DFT results

Task: estimate the PBE+U result for double perovskite Ba2MoNiO6.
Answer: volume of the conventional unit cell 538.0 Å³ and number of formula units Z 4

Q: What does MACE-MPA-0+D3(BJ) (machine-learned potential) give for N (nitrogen) (space group P-1)?
A: The volume of the conventional unit cell (4 atoms) is 93.86 Å³ and the volume per atom is 23.46 Å³.